According to PET-OMAD-S (machine-learned potential), MgSc<sub>2</sub>Sn [P4/mmm, #123] has a volume of the conventional unit cell of 85.97 Å³, a number of formula units Z of 1 and a volume per atom of 21.49 Å³. According to DFT-r2SCAN, Ni<sub>5</sub>Al<sub>4</sub>Sb<sub>2</sub> [P-3m1, #164] has a volume of the conventional unit cell of 171.7 Å³, a number of atoms in the cell of 11 and a volume per atom of 15.61 Å³. At the HSE06+D3 level, (NH<sub>4</sub>)<sub>8</sub>(TeBr<sub>6</sub>)<sub>3</sub>(TeIBr<sub>5</sub>) [P4mm, #99] shows a volume of the conventional unit cell (68 atoms) of 1199 Å³ and a volume per atom of 17.63 Å³. According to DFT-HSE06, LiCuSc2Se4 [I-42m] has a volume of the conventional unit cell of 406.8 Å³, a number of formula units Z of 2 and a volume per atom of 25.42 Å³. According to DFT-r2SCAN, K<sub>4</sub>Cu<sub>3</sub>CdF<sub>12</sub> [Im-3m, #229] has a volume of the conventional unit cell (Z = 2) of 553.2 Å³ and a volume per atom of 13.83 Å³. At the CHGNet 0.3.0 (machine-learned potential) level, LaNi<sub>2</sub>Si<sub>2</sub> [I4/mmm, #139] shows a volume of the conventional unit cell (10 atoms) of 163.6 Å³. According to DFT-r2SCAN, TiOF<sub>2</sub> [I4<sub>1</sub>, #80] has a volume of the conventional unit cell (Z = 8) of 594.9 Å³. According to DFT (LDA), ordered InP<sub>0.5</sub>As<sub>0.5</sub> [P3m1, #156] has a volume of the conventional unit cell of 104.9 Å³, a number of atoms in the cell of 4 and a volume per atom of 26.23 Å³. At the PET-OMat-S (machine-learned potential) level, NaCl-type ErSb shows a volume of the conventional unit cell of 233.3 Å³ and a number of atoms in the cell of 8. At the r2SCAN+D4 level, VO(AsO<sub>4</sub>) [P4/n, #85] shows a volume of the conventional unit cell (Z = 2) of 166.6 Å³. At the PBEsol+SOC level, Pb3C2Ge [P3m1] shows a volume of the conventional unit cell (12 atoms) of 262.7 Å³. According to DFT-PBEsol, CaAuMg<sub>2</sub>Ga [Fmm2, #42] has a volume of the conventional unit cell (20 atoms) of 441.4 Å³. According to PBE+D3(BJ), CuMgS<sub>2</sub> [P-6m2, #187] has a volume of the conventional unit cell of 231.7 Å³ and a number of formula units Z of 3. At the vdW-DF-C09 level, GeSb<sub>2</sub>Se<sub>4</sub> [R3m, #160] shows a volume of the conventional unit cell (hexagonal axes) of 544.3 Å³ and a number of atoms in the cell of 21. According to PBE+U, Mn<sub>4</sub>Ti<sub>2</sub>O<sub>9</sub>F<sub>2</sub> [C2/m, #12] has a volume of the conventional unit cell of 438.6 Å³ and a number of atoms in the cell of 34. At the DFT-PBEsol level, HfPdCuIn [F-43m, #216] shows a volume of the conventional unit cell (Z = 4) of 263.8 Å³. According to r2SCAN+rVV10, Li<sub>2</sub>MgB<sub>4</sub>C<sub>4</sub> [C2/c, #15] has a volume of the conventional unit cell (Z = 4) of 369.6 Å³. At the r2SCAN+SOC level, Ca<sub>3</sub>Cd<sub>2</sub> [P-3m1, #164] shows a volume of the conventional unit cell (5 atoms) of 162.8 Å³. According to DFT-HSE06, WNbVCrC<sub>3</sub> [Pm, #6] has a volume of the conventional unit cell of 145.1 Å³, a number of atoms in the cell of 14 and a volume per atom of 10.36 Å³. At the DFT-PBEsol level, WS<sub>3</sub> [P4/nmm, #129] shows a volume of the conventional unit cell of 233.1 Å³, a number of formula units Z of 2 and a volume per atom of 29.13 Å³. According to PET-OMat-S (machine-learned potential), CoPtB [Ima2, #46] has a volume of the conventional unit cell (12 atoms) of 128.9 Å³. According to PET-MAD-S 1.6 (machine-learned potential), ordered RuP<sub>0.5</sub>As<sub>0.5</sub> [Pmn2<sub>1</sub>, #31] has a volume of the conventional unit cell of 115.0 Å³ and a number of atoms in the cell of 8. At the Hartree-Fock level, Li<sub>3</sub>WO<sub>3</sub>F<sub>3</sub> [R3, #146] shows a volume of the conventional unit cell (hexagonal axes, 30 atoms) of 314.3 Å³ and a volume per atom of 10.48 Å³. At the vdW-DF-cx level, Sb3Al2AsN2P2 [Cm] shows a volume of the conventional unit cell of 424.5 Å³ and a number of formula units Z of 2.